First-principles data

crystal  symmetry  functional  theoretical band gap with spin-orbit coupling [eV]
Pd2PtSn  P4/mmm  DFT-r2SCAN  0.00